Formula & Space group & Theory & Result \\
\hline
ScNi2Al4 & Pnma & r²SCAN & electric field gradient Vzz at Sc 2.14 ×10²¹ V/m²; Sc quadrupolar asymmetry parameter ηQ 0.33; magnitude of e²qQ/h at the Sc site 11.4 MHz; highest NQR transition frequency for Sc 2.41 MHz \\
ZnYRbSe3 & #63 & r2SCAN+rVV10 & electric field gradient Vzz at Zn -3.80 ×10²¹ V/m²; Zn quadrupolar asymmetry parameter ηQ 0.28; magnitude of e²qQ/h at the Zn site 11.2 MHz; highest NQR transition frequency for Zn 3.31 MHz \\
ZnPdY & #63 & r²SCAN & electric field gradient Vzz at Y -2.52 ×10²¹ V/m²; Y quadrupolar asymmetry parameter ηQ 0.83; electric field gradient Vzz at Pd 5.43 ×10²¹ V/m²; Pd quadrupolar asymmetry parameter ηQ 0.48; magnitude of e²qQ/h at the Pd site 86.7 MHz; highest NQR transition frequency for Pd 25.0 MHz \\
C24H20CdN10O6 & #2 & r2SCAN+rVV10 & electric field gradient Vzz at Cd -6.23 ×10²¹ V/m²; Cd quadrupolar asymmetry parameter ηQ 0.75 \\
Y3CoSn & P21/m & r²SCAN & electric field gradient Vzz at Co -0.55 ×10²¹ V/m²; Co quadrupolar asymmetry parameter ηQ 0.60; magnitude of e²qQ/h at the Co site 5.57 MHz; highest NQR transition frequency for Co 1.15 MHz; electric field gradient Vzz at Sn -2.64 ×10²¹ V/m²; Sn quadrupolar asymmetry parameter ηQ 0.89 \\
Mg3EuSiN4 & #88 & r²SCAN & electric field gradient Vzz at Eu 17.2 ×10²¹ V/m²; Eu quadrupolar asymmetry parameter ηQ 0.82; magnitude of e²qQ/h at the Eu site 376 MHz; highest NQR transition frequency for Eu 102 MHz; electric field gradient Vzz at Si 1.26 ×10²¹ V/m²; Si quadrupolar asymmetry parameter ηQ 0.88 \\
Ni3P & #63 & r²SCAN & electric field gradient Vzz at P 1.42 ×10²¹ V/m²; P quadrupolar asymmetry parameter ηQ 0.32 \\
AgBiOSe & Pca21 & r²SCAN & electric field gradient Vzz at Ag 8.35 ×10²¹ V/m²; Ag quadrupolar asymmetry parameter ηQ 0.78; electric field gradient Vzz at Bi -9.14 ×10²¹ V/m²; Bi quadrupolar asymmetry parameter ηQ 0.09; magnitude of e²qQ/h at the Bi site 93.3 MHz; highest NQR transition frequency for Bi 15.5 MHz \\
Cd2KCl5 & #63 & r2SCAN+rVV10 & electric field gradient Vzz at K -1.10 ×10²¹ V/m²; K quadrupolar asymmetry parameter ηQ 0.08; magnitude of e²qQ/h at the K site 1.60 MHz; highest NQR transition frequency for K 0.801 MHz; electric field gradient Vzz at Cd 6.24 ×10²¹ V/m²; Cd quadrupolar asymmetry parameter ηQ 0.25 \\
CeB2C & R-3m & r²SCAN & electric field gradient Vzz at B 1.11 ×10²¹ V/m²; B quadrupolar asymmetry parameter ηQ 0.97; magnitude of e²qQ/h at the B site 1.09 MHz; highest NQR transition frequency for B 0.624 MHz; electric field gradient Vzz at C 2.83 ×10²¹ V/m²; C quadrupolar asymmetry parameter ηQ 0.96 \\
C15H15N3S & P-1 & r2SCAN+rVV10 & electric field gradient Vzz at S 21.1 ×10²¹ V/m²; S quadrupolar asymmetry parameter ηQ 0.68; magnitude of e²qQ/h at the S site 35.4 MHz; highest NQR transition frequency for S 19.0 MHz \\
Al2ZnAgMg & #107 & r²SCAN & electric field gradient Vzz at Mg 0.76 ×10²¹ V/m²; Mg quadrupolar asymmetry parameter ηQ 0.00; magnitude of e²qQ/h at the Mg site 3.66 MHz; highest NQR transition frequency for Mg 1.10 MHz; electric field gradient Vzz at Ag -10.9 ×10²¹ V/m²; Ag quadrupolar asymmetry parameter ηQ 0.00 \\
Zn2PdTi5 & #139 & r²SCAN & electric field gradient Vzz at Pd -3.87 ×10²¹ V/m²; Pd quadrupolar asymmetry parameter ηQ 0.00; magnitude of e²qQ/h at the Pd site 61.8 MHz; highest NQR transition frequency for Pd 18.6 MHz; electric field gradient Vzz at Zn -4.93 ×10²¹ V/m²; Zn quadrupolar asymmetry parameter ηQ 0.00 \\
Ac4N2Te2S & #12 & r2SCAN+rVV10 & electric field gradient Vzz at S -1.74 ×10²¹ V/m²; S quadrupolar asymmetry parameter ηQ 0.47; magnitude of e²qQ/h at the S site 2.92 MHz; highest NQR transition frequency for S 1.52 MHz \\
HfYB4 & #191 & r²SCAN & electric field gradient Vzz at Y -0.91 ×10²¹ V/m²; Y quadrupolar asymmetry parameter ηQ 0.00; electric field gradient Vzz at Hf 9.08 ×10²¹ V/m²; Hf quadrupolar asymmetry parameter ηQ 0.00; magnitude of e²qQ/h at the Hf site 740 MHz; highest NQR transition frequency for Hf 159 MHz \\
CrAgP2S6 & #13 & r2SCAN+rVV10 & electric field gradient Vzz at P 3.05 ×10²¹ V/m²; P quadrupolar asymmetry parameter ηQ 0.75 \\